Calculated properties

compound & symmetry & system & method & remark & result \\
\hline
Rb(H$_2$S)(SH) & P-1, no. 2 & - & r2SCAN+rVV10 & - & shortest H–S bond length 1.35 Å; shortest Rb–S bond length 3.35 Å \\
YZn(100)/ZrMo$_2$(100) stack & - & - & r2SCAN+rVV10 & - & ideal work of separation 3.87 J/m2; minimum atom–atom distance between film and substrate 2.54 Å; Φ(YZn) − Φ(ZrMo$_2$) 0.657 eV \\
In$_8$Pb$_2$Sn & C2/m, no. 12 & - & r2SCAN & - & V/N 27.4 Å^3/atom \\
ZnHfO$_3$ & Pnma, no. 62 & - & PBEsol & - & wavenumber of the lowest-lying optical phonon at the Brillouin zone centre (negative if imaginary) -39.00 cm⁻¹; orientationally averaged electronic relative permittivity ε$_r$,∞ 5.105; mean long-wavelength refractive index 2.259 \\
Y$_6$WO$_{12}$ & R-3, no. 148 & (21-34) surface plane, outermost layer 2 O, subsurface Y$_6$WO$_8$ & r2SCAN & - & surface formation energy 1.31 J/m2 \\
Ti2NbPt & Ama2 & - & r2SCAN & - & C12 104 GPa; C13 105 GPa; C22 311 GPa; C23 158 GPa; C33 312 GPa \\
CsIrP$_4$O$_{12}$ & P2$_1$, no. 4 & - & r2SCAN & - & electron occupation of the 5p subshell per cesium atom 6.0; band center ε_5p − E$_{VBM}$ of occupied Cs states -6.99 eV; electron occupation of the 5d subshell per iridium atom 7.1; band center ε_5d − E$_{VBM}$ of occupied Ir states -1.88 eV; electron occupation of the 3p subshell per phosphorus atom 1.0; band center ε_3p − E$_{VBM}$ of occupied P states -7.21 eV \\
kermesite (antimony oxysulfide) & P-1, no. 2 & V$_\text{Sb}$ center, most favourable growth environment for this defect, position 2i, (x, y, z) = (0.33, 0.85, 0.59) & r2SCAN+rVV10 with HSE06 band edges & further charges may be stable & formation energy E$_f$ of the defect with charge +1 for a Fermi level at the top of the valence band 0.56 eV; formation energy E$_f$ of the defect with charge 0 for a Fermi level at the top of the valence band 2.18 eV; formation energy E$_f$ of the defect with charge -1 for a Fermi level at the top of the valence band 2.80 eV; formation energy E$_f$ of the defect with charge -3 for a Fermi level at the top of the valence band 4.87 eV \\